crystal	symmetry	case	functional	remark	result
Pd<sub>8</sub>Bi<sub>2</sub>P	Immm	-	DFT-r2SCAN	-	mean Bader basin volume (Pd) 16.8 Å³; mean Bader basin volume (Bi) 19.5 Å³; mean Bader basin volume (P) 12.2 Å³
ErHg	Pm-3m	-	DFT-r2SCAN	-	mean Bader charge (Er) 1.57 e; mean Bader charge (Hg) -1.57 e
In<sub>7</sub>AlP<sub>8</sub>	F-43m	P self-interstitial, at the defect's most favorable μ limit	r2SCAN+rVV10 with HSE06 band edges	-	formation energy with Fermi level in mid gap 2.53 eV
Hg<sub>3</sub>Zn<sub>4</sub>S<sub>7</sub>	I-4m2	-	DFT-r2SCAN	-	lowest optical phonon at the zone centre (negative if imaginary) 21.61 cm⁻¹; mean lattice thermal conductivity at 300 K 2.361 W/(m K); lattice thermal conductivity across the c axis at 300 K 3.028 W/(m K); mean lattice thermal conductivity at 300 K with a single isotope of each element 2.411 W/(m K)
Cs<sub>4</sub>SnGe<sub>3</sub>Br<sub>12</sub>	Im-3m	-	r2SCAN+rVV10	-	energy above hull 17 meV/atom; cohesive energy 3.09 eV/atom; density 4.40 g/cm³; formation energy with spin-orbit coupling -1.254 eV/atom
Ca3Cd3CoO8	R-3m	-	r2SCAN+U	-	mean Bader charge (Ca) 1.55 e; mean Bader charge (Cd) 1.24 e; mean Bader charge (Co) 1.65 e; mean Bader charge (O) -1.25 e
Al<sub>2</sub>GeTe	I-42d	p-type carriers	r2SCAN+SOC	-	Seebeck coefficient at 300 K (doping 1e+18 per cm³) 424 μV/K; Seebeck coefficient at 300 K (doping 1e+19 per cm³) 250 μV/K; Seebeck coefficient at 300 K (doping 1e+20 per cm³) 127 μV/K; Seebeck coefficient at 300 K (doping 1e+21 per cm³) 48 μV/K
okayamalite (Ca<sub>2</sub>SiB<sub>2</sub>O<sub>7</sub>)	-	Si vacancy	DFT-HSE06	further charges may be stable	transition level above valence band (0/-1) 2.30 eV; transition level below conduction band (0/-1) 5.43 eV
BaAgCrTe3	P21/m	-	DFT-HSE06	-	computed band gap 0.61 eV
MnPdSi	Pnma	-	DFT-r2SCAN	-	density 7.42 g/cm³
RbLiPbF6	P312	on the lattice of RbLiGeF6	G0W0+BSE	-	binding energy of the lowest direct exciton 2.752 eV; energy of the lowest bright exciton 4.918 eV; refractive index at 589 nm with excitons 1.513
Hf2MnZn	P4/mmm	-	DFT-r2SCAN	-	mean interband ε2 from 800 to 2500 nm 16